First-principles data

Task: estimate the a dielectric-dependent hybrid + SOC result for SrHf₀.₇₅Ti₀.₂₅O₃/BaZrO₃ on LaInO₃(001) (remark: this method failed a lab check: barrier for electrons).
Answer: CBO (BaZrO₃ relative to SrHf₀.₇₅Ti₀.₂₅O₃) 0.396 eV

Task: estimate the HSE06 + SOC result for Al₀.₀₆₂₅Ga₀.₉₃₇₅P/GaP₀.₈₇₅Sb₀.₁₂₅ on In₀.₀₆₂₅Al₀.₉₃₇₅P(110).
Answer: CBO (GaP₀.₈₇₅Sb₀.₁₂₅ relative to Al₀.₀₆₂₅Ga₀.₉₃₇₅P) -0.013 eV, VBO (Al₀.₀₆₂₅Ga₀.₉₃₇₅P relative to GaP₀.₈₇₅Sb₀.₁₂₅) -0.412 eV, calculated band gap of Al₀.₀₆₂₅Ga₀.₉₃₇₅P 2.180 eV and calculated band gap of GaP₀.₈₇₅Sb₀.₁₂₅ 1.755 eV

Task: estimate the HSE06 + SOC result for Cd₀.₅₆₂₅Mg₀.₄₃₇₅S/Al₀.₁₈₇₅Ga₀.₈₁₂₅As₀.₇₅P₀.₂₅ on Ge(110) (remark: this method failed a lab check: barrier for electrons).
Answer: CBO (Al₀.₁₈₇₅Ga₀.₈₁₂₅As₀.₇₅P₀.₂₅ relative to Cd₀.₅₆₂₅Mg₀.₄₃₇₅S) 0.427 eV

Q: What does a dielectric-dependent hybrid + SOC give for Ba₀.₅Sr₀.₅Hf₀.₇₅Sn₀.₂₅O₃/Ba₀.₅Sr₀.₅HfO₃ on Ba₀.₅Sr₀.₅HfO₃(001) (remark: this method failed a lab check: barrier for electrons)?
A: The CBO (Ba₀.₅Sr₀.₅HfO₃ relative to Ba₀.₅Sr₀.₅Hf₀.₇₅Sn₀.₂₅O₃) is -0.332 eV.

Task: estimate the a dielectric-dependent hybrid + SOC result for LaScO₃/Sr₀.₅Pb₀.₅ZrO₃ on LaScO₃(001) (remark: this method failed a lab check: barrier for electrons).
Answer: CBO (Sr₀.₅Pb₀.₅ZrO₃ relative to LaScO₃) -1.152 eV

Q: What does a dielectric-dependent hybrid + SOC give for β-Al₁.₂₅In₀.₂₅Ga₀.₅O₃/β-Al₀.₇₅Ga₁.₂₅O₃ on β-Al₀.₇₅Ga₁.₂₅O₃(001)?
A: The CBO (β-Al₀.₇₅Ga₁.₂₅O₃ relative to β-Al₁.₂₅In₀.₂₅Ga₀.₅O₃) is 0.025 eV, the calculated band gap of β-Al₁.₂₅In₀.₂₅Ga₀.₅O₃ is 6.040 eV and the calculated band gap of β-Al₀.₇₅Ga₁.₂₅O₃ is 5.937 eV.

Task: estimate the HSE06 + SOC result for AlP/GaP on AlAs₀.₆₈₇₅P₀.₃₁₂₅(110).
Answer: CBO (GaP relative to AlP) 0.413 eV, VBO (AlP relative to GaP) -0.583 eV, calculated band gap of AlP 2.10 eV and calculated band gap of GaP 1.93 eV
As measured, the interface of AlP with GaP (zincblende) has a valence band offset of 0.55 eV (GaP's edge is the higher).

Task: estimate the HSE06 + SOC result for Ge0.9375Sn0.0625/Si0.375Ge0.625 on Si0.5Ge0.5(001).
Answer: CBO (Si₀.₃₇₅Ge₀.₆₂₅ relative to Ge₀.₉₃₇₅Sn₀.₀₆₂₅) -0.0640 eV, VBO (Ge₀.₉₃₇₅Sn₀.₀₆₂₅ relative to Si₀.₃₇₅Ge₀.₆₂₅) 0.521 eV, calculated band gap of Ge₀.₉₃₇₅Sn₀.₀₆₂₅ 0.479 eV and calculated band gap of Si₀.₃₇₅Ge₀.₆₂₅ 0.936 eV

Q: What does HSE06 + SOC give for GaAs/In0.1875Ga0.8125As0.4375P0.5625 on GaAs(001)?
A: The CBO (In₀.₁₈₇₅Ga₀.₈₁₂₅As₀.₄₃₇₅P₀.₅₆₂₅ relative to GaAs) is 0.130 eV, the VBO (GaAs relative to In₀.₁₈₇₅Ga₀.₈₁₂₅As₀.₄₃₇₅P₀.₅₆₂₅) is 0.216 eV, the calculated band gap of GaAs is 1.304 eV and the calculated band gap of In₀.₁₈₇₅Ga₀.₈₁₂₅As₀.₄₃₇₅P₀.₅₆₂₅ is 1.650 eV.

Q: What does a dielectric-dependent hybrid + SOC give for K₀.₅Ag₀.₅TaO₃/CaTiO₃ on SrTiO₃(001) (remark: this method failed a lab check: barrier for electrons)?
A: The CBO (CaTiO₃ relative to K₀.₅Ag₀.₅TaO₃) is 0.0593 eV.

Q: What does HSE06 + SOC give for In₀.₁₂₅Al₀.₈₇₅As/GaSb on InAs₀.₀₆₂₅P₀.₉₃₇₅(001)?
A: The CBO (GaSb relative to In₀.₁₂₅Al₀.₈₇₅As) is 0.196 eV, the VBO (In₀.₁₂₅Al₀.₈₇₅As relative to GaSb) is -1.20 eV, the calculated band gap of In₀.₁₂₅Al₀.₈₇₅As is 1.66 eV and the calculated band gap of GaSb is 0.658 eV.

Q: What does a dielectric-dependent hybrid + SOC give for KTa₀.₅Nb₀.₅O₃/Y₀.₅Bi₀.₅ScO₃ on KTa₀.₅Nb₀.₅O₃(001) (remark: this method failed a lab check: barrier for electrons)?
A: The CBO (Y₀.₅Bi₀.₅ScO₃ relative to KTa₀.₅Nb₀.₅O₃) is 1.717 eV.

Task: estimate the a dielectric-dependent hybrid + SOC result for β-Al₀.₂₅Ga₁.₇₅O₃/β-AlGaO₃ on β-Al₀.₅Ga₁.₅O₃(2̄01).
Answer: CBO (β-AlGaO₃ relative to β-Al₀.₂₅Ga₁.₇₅O₃) 0.666 eV, calculated band gap of β-Al₀.₂₅Ga₁.₇₅O₃ 5.36 eV and calculated band gap of β-AlGaO₃ 6.23 eV

Q: What does HSE06 + SOC give for MgS/Zn0.25Mg0.75S on GaAs(001)?
A: The CBO (Zn₀.₂₅Mg₀.₇₅S relative to MgS) is -0.159 eV, the VBO (MgS relative to Zn₀.₂₅Mg₀.₇₅S) is -0.319 eV, the calculated band gap of MgS is 4.53 eV and the calculated band gap of Zn₀.₂₅Mg₀.₇₅S is 4.06 eV.

Q: What does HSE06 + SOC give for Al₀.₉₃₇₅Ga₀.₀₆₂₅As/GaAs on GaAs(001)?
A: The CBO (GaAs relative to Al₀.₉₃₇₅Ga₀.₀₆₂₅As) is -0.117 eV, the VBO (Al₀.₉₃₇₅Ga₀.₀₆₂₅As relative to GaAs) is -0.547 eV, the calculated band gap of Al₀.₉₃₇₅Ga₀.₀₆₂₅As is 1.968 eV and the calculated band gap of GaAs is 1.304 eV.

Task: estimate the HSE06 + SOC result for In₀.₅₆₂₅Ga₀.₄₃₇₅P/In₀.₅Ga₀.₅As on In₀.₅Ga₀.₅As(110).
Answer: CBO (In₀.₅Ga₀.₅As relative to In₀.₅₆₂₅Ga₀.₄₃₇₅P) -0.248 eV, VBO (In₀.₅₆₂₅Ga₀.₄₃₇₅P relative to In₀.₅Ga₀.₅As) -0.325 eV, calculated band gap of In₀.₅₆₂₅Ga₀.₄₃₇₅P 1.25 eV and calculated band gap of In₀.₅Ga₀.₅As 0.680 eV